Simulation summary

P1 Rh1 Se1 in Pmn2₁, orthorhombic was studied in DFT (r2SCAN), where its effective mass of holes in the b direction equals 0.29 m_0, its hole effective mass along a equals 0.31 m_0 and its hole effective mass along c equals 0.70 m_0.
Within r2SCAN+rVV10, C₁₀H₁₃Cl₂N₃O₄ in P1̄, triclinic is found to have an effective mass of holes at an angle of 9° to [11̄0] of 4.5 m_0, a hole effective mass at 12° from the normal to the ab plane of 14 m_0 and an effective mass of holes at an angle of 13° to [110] of 31 m_0.
Within DFT (r2SCAN), MgTeO4 in Pnc2 is found to have a hole effective mass along c of 1.3 m_0, an effective mass of holes in the b direction of 12 m_0 and a hole effective mass along a of 21 m_0.
O5 Pd1 Sr1 Y2 in P4/mbm, tetragonal was studied in DFT (r2SCAN), where its hole effective mass in the ab plane equals 2.7 m_0 and its hole effective mass along c equals 2.5 m_0.
C₃H₅N₅O₆ in P1̄, triclinic was studied in r2SCAN+rVV10, where its effective mass of holes at an angle of 3° to [101̄] equals 5.2 m_0, its m_h* (10° from b) equals 7.5 m_0 and its effective mass of holes at an angle of 14° to [11̄1] equals 20 m_0.
Br6 Cs2 In1 Li1 in R3̄m, rhombohedral was studied in r2SCAN+rVV10, where its hole effective mass in the ab plane equals 2.1 m_0 and its hole effective mass along c equals 6.1 m_0.
F10 Tl4 Zn3 in I4/mmm, tetragonal was studied in DFT (r2SCAN), where its hole effective mass in the ab plane equals 1.4 m_0.
Within DFT (r2SCAN), Mn1 Rb1 S3 Sc1 in Cmcm, orthorhombic is found to have an effective mass of holes in the b direction of 3.1 m_0, a hole effective mass along c of 3.6 m_0 and a hole effective mass along a of 7.4 m_0.
Bi1 Cu1 Sr1 Te3 in P2₁/m, monoclinic was studied in r2SCAN+rVV10, where its effective mass of holes in the b direction equals 0.28 m_0 and its hole effective mass at 5° from the normal to the ab plane equals 34 m_0.
Rb3HgGe2Br9 in P-3m1 was studied in r2SCAN+rVV10, where its hole effective mass in the ab plane equals 0.49 m_0 and its hole effective mass along c equals 0.24 m_0.
Within DFT (r2SCAN), O6 Pa1 Sc1 V1 in C2, monoclinic is found to have an effective mass of holes at an angle of 2° to [101] of 5.1 m_0, a valence-band hole effective mass at an angle of 27° to a of 13 m_0 and an effective mass of holes in the b direction of 33 m_0.
Within DFT (r2SCAN), Ba1 Ce1 O3 in Imma, orthorhombic is found to have a hole effective mass along a of 1.2 m_0, a hole effective mass along c of 1.7 m_0 and an effective mass of holes in the b direction of 2.7 m_0.
C₁₄H₁₉BF₂O₃ in P1̄, triclinic was studied in r2SCAN+rVV10, where its valence-band hole effective mass at an angle of 8° to a equals 5.5 m_0, its effective mass of holes at an angle of 5° to [011̄] equals 13 m_0 and its effective mass of holes at an angle of 25° to [011] equals 42 m_0.
Within DFT (r2SCAN), Co1 Rb1 Se3 V1 in P2₁/m, monoclinic is found to have an effective mass of holes in the b direction of 1.2 m_0 and a hole effective mass along a of 2.9 m_0.
Within DFT (r2SCAN), Be1 Lu1 Na1 Se3 in Cmcm, orthorhombic is found to have a hole effective mass along a of 0.23 m_0, an effective mass of holes in the b direction of 3.8 m_0 and a hole effective mass along c of 18 m_0.
Within DFT (r2SCAN), B5 Ba3 O14 P1 Zn1 in Pmn2₁, orthorhombic is found to have an effective mass of holes in the b direction of 12 m_0, a hole effective mass along a of 34 m_0 and a hole effective mass along c of 49 m_0.